Simulation summary

r2SCAN with hybrid band edges predicts that the a-Mg₀.₅Si₀.₅O₁.₂₉N₀.₁₄/GaN interface (remark: a learned potential made the glass) has a hole barrier of 0.806 eV.
HSE predicts that hexagonal intermetallic Mg₂CoSn (#194) (+2% [112̄0] uniaxial strain, lateral dimensions fixed) has a lowest optical phonon at the zone centre (negative if imaginary) of 81.60 cm⁻¹.
r²SCAN predicts that Ca2Ga2O5 (Ima2) has an onset of strong absorption (10 per μm) of 4.879 eV, a reflectance at 589 nm of 10.11 %, a refractive index at 589 nm of 1.932, an extinction coefficient at 589 nm of 0.000 and a refractive index at 193 nm of 2.346.
r2SCAN+rVV10 gives La6YSe8 (Fm-3m) an elastic constant (C11) of 158 GPa, an elastic constant (C12) of 18.8 GPa and an elastic constant (C44) of 20.0 GPa.
HSE predicts that monoclinic Th(SeO₃)₂ (#14) has a theoretical band gap of 5.56 eV.
r2SCAN + spin-orbit coupling gives orthorhombic SrB₂Se₆ (#64) a r2SCAN gap with the coupling of 1.71 eV.
r2SCAN+rVV10 shifted to the HSE06 gap predicts that monoclinic strontium protactinium scandium antimonide Sr₂PaScSb₄ (#10) has a theoretical onset above band gap of 0.39 eV, an onset of direct absorption at 10 per μm of 1.15 eV, a direct absorption at 589 nm of 44 per μm and an efficiency of an ideal solar cell 0.5 μm thick by direct absorption of 10.8 %.
r²SCAN gives MnFe3N4 (Fmm2) a density of states within about 0.4 eV of the Fermi level of 0.716 states/eV per atom.
HSE gives monoclinic Tl₂PbICl₃ (#8) (remark: doubtful: the cell and its end members may not have kept one structure) an energy of mixing from Tl2PbI4 and Tl2PbCl4 in the C2/m structure of 2.457 meV/atom.
r2SCAN+rVV10 with HSE06 band edges predicts that Sb(0001)/monolayer MoS₂ (remark: this method failed a lab check: a barrier's change between two contacts, against spectra) has an electron barrier of 0.201 eV and a hole barrier of 1.88 eV.
r²SCAN gives monoclinic intermetallic Pd₅Cu (#12) a site moments (Cu) of 0.05 μB.
r2SCAN+rVV10 predicts that In(001) (I4/mmm) on CuAlS₂(110) (I4̄2d), lattice match 2 has a shortest distance across of 2.68 Å and an interface dipole of -0.938 eV.
r²SCAN gives monoclinic potassium tantalum sulfide KTaS₅ (#14) an electron density of states mass of 2.4 m_e, an effective density of conduction states at 300 K of 9.2e+19 per cm³, a distance to the next conduction band of 0.00 eV, a hole mass of 2.5 m_e, a hole density of states mass of 5.7 m_e and an effective density of valence states at 300 K of 3.4e+20 per cm³.
GGA-PBEsol predicts that orthorhombic Au₂SbTe (#38) has a formation energy of -0.02 eV per atom.
r²SCAN predicts that rhombohedral intermetallic La₃NiRh₈ (#166) has a magnetic moment of 0.00 μB per atom.
GGA-PBEsol gives tetragonal intermetallic Ta₄Ni (#87) a density of states within about 0.2 eV of the Fermi level of 1.067 states/eV per atom, a shear modulus (Hill average) of 50.31 GPa, a Young's modulus (Hill average) of 139.7 GPa, an elastic constant C11 of 274.8 GPa, an elastic constant C12 of 175.4 GPa and an elastic constant C13 of 177.5 GPa.